Calculated properties

a-Si₀.₄₅Ta₀.₃₈Al₀.₁₇O₁.₀₉₇N₀.₆₇₂
functional: HSE06
remark: a learned potential made the glass
theoretical gap with tail states: 3.511 eV